Simulation summary

- Y4ZrRh5 (space group P4/mmm): r2SCAN ratio of the second-greatest to the greatest of the three principal plasma energies 0.78, share of sunlight that a flat surface absorbs 42 %, transmittance of daylight through a film 10 nm thick 43 %, plasmonic quality −ε1/ε2 at 633 nm 0.37, reflectance at 633 nm 52 %, contrast of the reflectance between polarisations at 633 nm 1 points
- trigonal Hf₅N₄ (space group P3̄m1): r2SCAN ratio of the second-greatest to the greatest of the three principal plasma energies 0.88, share of sunlight that a flat surface absorbs 33 %, transmittance of daylight through a film 10 nm thick 44 %, plasmonic quality −ε1/ε2 at 633 nm 1.01, reflectance at 633 nm 66 %, contrast of the reflectance between polarisations at 633 nm 17 points
- Fe13Co2 (space group C2/m): r2SCAN ratio of the second-greatest to the greatest of the three principal plasma energies 1, share of sunlight that a flat surface absorbs 39 %, transmittance of daylight through a film 10 nm thick 24 %, plasmonic quality −ε1/ε2 at 633 nm 0.08, reflectance at 633 nm 55 %, contrast of the reflectance between polarisations at 633 nm 1 points
- Ti4NbN4 (space group I4/m): r2SCAN ratio of the second-greatest to the greatest of the three principal plasma energies 1, share of sunlight that a flat surface absorbs 37 %, transmittance of daylight through a film 10 nm thick 20 %, plasmonic quality −ε1/ε2 at 633 nm 0.32, reflectance at 633 nm 67 %, contrast of the reflectance between polarisations at 633 nm 6 points